When monoclinic CeScBr5 [No. 11] is calculated with r2SCAN+rVV10, the volume of the unit cell (Z = 2) is 399.0 Å³.